DFT results

rev-vdW-DF2 run on 1T-TaSe2 [P-3m1] finished: total spin moment = 0.00 μB/formula unit
r²SCAN+rVV10 run on RbCu2NbSe2S2 [P-4] finished: total spin moment = 0.00 μB/formula unit
r²SCAN+rVV10 run on triclinic Hg4Zn3BeSe8 [P1] finished: total spin moment = 0.00 μB/formula unit
rVV10 run on UAu2 [Cmcm] (remark: another spin order may be lower) finished: total spin moment = 2.71 μB/formula unit
r2SCAN run on Ac7B2N9 [P3] finished: total spin moment = 0.00 μB/formula unit
r2SCAN run on LuHf2(CN2)N3 [C2/m] finished: total spin moment = 0.00 μB/formula unit
PBEsol run on tetragonal DyIrSi3 [I4mm] (remark: other calculations of this phase find no net moment) finished: total spin moment = 4.60 μB/formula unit
r2SCAN run on UCoAl [P-62m] finished: total spin moment = 1.66 μB/formula unit
r2SCAN run on orthorhombic Rb3PdAuO4 [Cmcm] finished: total spin moment = 0.00 μB/formula unit
LDA run on orthorhombic MnPt4Zn3 [Pmmm] (remark: another spin order may be lower) finished: total spin moment = 4.42 μB/formula unit
r²SCAN+rVV10 run on tetragonal InAlSb2 [P-4m2] finished: total spin moment = 0.00 μB/formula unit
PBE run on Li7Si2 [C2/m] finished: total spin moment = 0.00 μB/formula unit
r2SCAN run on tetragonal CrAgIn8 [P4mm] finished: total spin moment = 0.02 μB/formula unit
r²SCAN+rVV10 run on Rb2MgTe4 [I-42d] finished: total spin moment = 0.00 μB/formula unit
r2SCAN run on Sc5Ga2Bi2 [Cmce] finished: total spin moment = 0.9 μB/formula unit
r2SCAN run on monoclinic Sr2MnGa3O8 [P21] (remark: another spin order may be lower) finished: total spin moment = 4.00 μB/formula unit
HSE06 run on orthorhombic Zr2FeRh [Cmmm] (remark: another spin order may be lower) finished: total spin moment = 1.69 μB/formula unit
PBE run on rhombohedral DyAlO3 [R-3c] (remark: other calculations of this phase find no net moment) finished: total spin moment = 5.0 μB/formula unit
rVV10 run on tetragonal Mn3BN3 [P4/mmm] (remark: another spin order may be lower) finished: total spin moment = 9.62 μB/formula unit
r2SCAN run on CaSn2O5 [Cmcm] finished: total spin moment = 0.00 μB/formula unit
r2SCAN run on monoclinic Pr2MgFeO6 [C2/m] (remark: 4f moments left out) finished: total spin moment = 0.00 μB/formula unit
r2SCAN run on Fe5Co4 [I4/mmm] finished: total spin moment = 21.46 μB/formula unit
TM run on tetragonal Fe3CoAl4 [P4/mmm] (remark: other calculations of this phase find no net moment) finished: total spin moment = 1.80 μB/formula unit
r²SCAN+rVV10 run on rhombohedral PdZrF6 [R-3] finished: total spin moment = 0.00 μB/formula unit